Simulation summary

Compound; Symmetry; Method; Remark; Result
hexagonal C(0001) on cubic K₃OI(100); -; r²SCAN+rVV10; this method failed a lab check: work of separation; work of separation 0.401 J/m²
AgAuBr₃Cl; Cc, monoclinic; SevenNet-0+D3(BJ) (machine-learned potential); -; "shear modulus (Hill average) 4.36 GPa; Young's modulus (Hill average) 11.89 GPa; highest zone-centre vibration of the computed cell 292.1 cm⁻¹; energy of mixing from AgAuCl4 and AgAuBr4 in the C2/c structure -5.895 meV/atom; Poisson's ratio (Hill average) 0.364"